Simulation summary

Compound  Symmetry  Functional  Result
Sc4PtAg3  #123  r2SCAN meta-GGA  cell volume V (Z = 1) 154.6 Å³
Cu3Ga  #225  PBEsol+SOC  volume of the conventional unit cell 192.5 Å³; number of formula units Z 4
Na4OBr2  I4/mmm  r2SCAN meta-GGA  cell volume (Z = 2) 296.8 Å³; volume per atom 21.20 Å³
cubic rhenium trioxide  -  SOGGA  volume of the conventional unit cell 53.27 Å³; number of formula units Z 1; volume per atom 13.32 Å³
AgBiW2O8 (silver bismuth tungstate)  #2  r2SCAN meta-GGA  volume of the unit cell 162.9 Å³; number of formula units Z 1
LaYMo2B2N2  #99  DFT-LDA  conventional cell volume (8 atoms) 106.7 Å³; volume per atom 13.34 Å³
BiGaO3  #8  HSE06 hybrid DFT  unit cell volume (10 atoms) 131.8 Å³
rock-salt MgS  Fm-3m  GGA-PBEsol  unit-cell volume (Z = 4) 139.2 Å³; volume per atom 17.40 Å³
Pb2ZrTiO6 (PZT 50/50)  #25  SevenNet-l3i5 (machine-learned potential)  unit cell volume 144.7 Å³; number of atoms in the cell 10
Sc3Cu5  P4/mmm  r2SCAN meta-GGA  volume of the conventional unit cell 123.0 Å³; number of atoms in the cell 8
ZrTa2Nb2N5  #139  PET-OMAD-S (machine-learned potential)  unit cell volume 214.9 Å³; number of atoms in the cell 20
scheelite-type CaMoO4  I41/a  HSE06 hybrid DFT  volume of the conventional unit cell 314.6 Å³; number of formula units Z 4; volume per atom 13.11 Å³
Sc2ZrRu3Si3  #38  HSE06 hybrid DFT  volume of the unit cell 276.2 Å³; number of atoms in the cell 18
Rh2PdZn3  #123  MACE-MPA-0 (machine-learned potential)  cell volume V (Z = 1) 84.16 Å³
LaCo12  #139  r2SCAN meta-GGA  cell volume 324.5 Å³; number of atoms in the cell 26
InB2P3  #63  rev-vdW-DF2  unit cell volume 449.8 Å³; number of formula units Z 4; volume per atom 18.74 Å³
CsCl-type PdMg  Pm-3m  PET-OMAD-S (machine-learned potential)  volume of the unit cell (2 atoms) 31.07 Å³
Na2SnZrSe2S2  #10  r2SCAN meta-GGA  cell volume V (8 atoms) 188.2 Å³
InGeTe3  #162  PET-OMat-S+D3(BJ) (machine-learned potential)  cell volume (Z = 2) 311.9 Å³
Ba4Pd5Rh3Cd4  #8  r2SCAN meta-GGA  unit cell volume 815.8 Å³; number of atoms in the cell 32
LuScC3N6  R3  GGA-PBEsol  unit cell volume (hexagonal axes, 33 atoms) 469.2 Å³
NbSe3 (niobium triselenide)  #11  AM05  cell volume V 542.9 Å³; number of formula units Z 6
GdTi2Ir2  #139  GGA-PBEsol  cell volume V (10 atoms) 188.8 Å³
CsBr (cesium bromide)  #194  r2SCAN meta-GGA  conventional cell volume (4 atoms) 195.2 Å³
Ta4WRu3  #123  r2SCAN meta-GGA  conventional cell volume (8 atoms) 128.0 Å³
W4Mo  I4/m  PET-OMAD-S (machine-learned potential)  volume of the conventional unit cell 156.3 Å³; number of atoms in the cell 10
Ag2CdSnS3Se  #8  r2SCAN meta-GGA  volume of the conventional unit cell (16 atoms) 405.5 Å³
In5P3Te3  #8  r2SCAN+rVV10  cell volume 657.6 Å³; number of formula units Z 2; volume per atom 29.89 Å³
Tl2RaTe4  #125  r2SCAN meta-GGA  volume of the conventional unit cell 572.7 Å³; number of atoms in the cell 14
WOs3  #194  r2SCAN meta-GGA  cell volume V (Z = 2) 115.6 Å³
LiTiAl2  #139  r2SCAN meta-GGA  volume of the unit cell 127.4 Å³; number of formula units Z 2; volume per atom 15.93 Å³
Ca2NdNbO6  Pc  r2SCAN meta-GGA  cell volume V (Z = 2) 268.0 Å³